DFT results

Formula	Symmetry	Theory	Result
tin dioxide	P-3m1	r2SCAN+D3(BJ)	volume of the unit cell 39.85 Å³; number of formula units Z 1
NaInSe2	R-3m	MS2	unit cell volume (hexagonal axes, Z = 3) 285.8 Å³
B1 magnesium selenide	-	PET-OMAD-S+D3(BJ) (machine-learned potential)	cell volume V 155.1 Å³; number of atoms in the cell 8; volume per atom 19.38 Å³
TiTaCoAl3	Amm2	r2SCAN	unit-cell volume (Z = 2) 176.5 Å³; volume per atom 14.71 Å³